First-principles data

crystal  symmetry  system  theory  theoretical band-gap energy [eV]
Ca4SbPO  I4mm  -  GW (G0W0 from r²SCAN)  2.48
HfZrRh2As2  R3m  on the lattice of HfZrRh2Sb2  HSE06  0.67
AcCu8In7O16  C2/m  -  HSE06  1.85
Fe3TiSn2(PO4)6  R3  -  HSE06  1.31
SrCu2TiS4  I222  at 3 GPa  HSE06  0.97
Li4FeHfO6  C2  -  HSE06  1.56
inverse spinel Zn2SnO4  Imma  -  DD-r²SCANH with spin-orbit coupling  3.90
SnGeN2  Ima2  -  DD-RSH-CAM  1.37
Hf5O2N5  C2/m  -  r2SCAN  0.00
K6GeBr8  R-3  -  HSE06  4.51
ZrVNi2Si4  P4mm  -  PBEsol  0.00
Ca3ZnO4  Cmmm  -2.4% uniaxial strain along [001], other dimensions held  DD-RSH-CAM  6.30
Sc2MoAl2Ga  C2/m  -  HSE06  0.00
HfNb2H4  I41/a  -  r2SCAN  0.00
Hf2NbMo3  R-3m  -  LDA  0.00
AgAuCl4  C2/c  -1% biaxial strain in the (001) plane  SOGGA11-X  3.78
ScZn2Al3  P6/mmm  -  HSE06  0.00
HfTeS4  C2/m  -  DD-RSH-CAM  1.46
Rb2K3AgO2Te  Pmm2  -  DD-r²SCANH  3.71
Ba3HfSn2O9  P-3m1  -  HSE06  4.34
SrAl2(SeO3)4  P-1  -  HSE06  5.66
Ir7Rh3  C2/m  (010) slab, 3.8 Å film  HSE03  0.00
MoOBr2I2  C2/m  +1.5% biaxial strain in the (001) plane  LDA  0.00
Ni7Ge  Fm-3m  +3.6% biaxial strain in the (001) plane  r2SCAN  0.00